| Compound | Symmetry | Functional | Result | expt. |
|---|---|---|---|---|
| V₂FrSbO₈ | P3̄ | r2SCAN | r2SCAN band gap without spin-orbit coupling 3.29 eV | - |
| β-GaS | P6₃/mmc | r2SCAN and r2SCAN+rVV10 | optical dielectric constant 5.86; ε_ion 2.17; RI 2.42; optical birefringence 0.325; normal-incidence reflectivity from ε∞ 0.173; electronic polarizability αe 6.37 Å³ per formula unit | electronic permittivity 6.7 (hexagonal, in the basal plane), refractive index 2.715 (at 633 nm) |